Calculated properties

formula & space group & theory & electron momentum relaxation time [fs] & mobility of electrons along the most favourable axis, calculated with full matrix elements [cm² V⁻¹ s⁻¹] & HSE06 electron DOS effective mass [m0] & electron weighted mobility μ$_{w}$ (mobility × DOS mass^(3/2)) [cm² V⁻¹ s⁻¹] & electron mobility along [001] (tetragonal) or [0001] (trigonal or hexagonal) [cm² V⁻¹ s⁻¹] & percentage of n-type resistivity due to acoustic-phonon scattering, rounded to the nearest 5% [%] \\
\hline
Na$_{2}$CdSiO$_{4}$ & I$\bar{4}$2m, #121 & PBEsol, with HSE06's band energies & 17 & 74 & 0.42 & 19 & 60 & 20 \\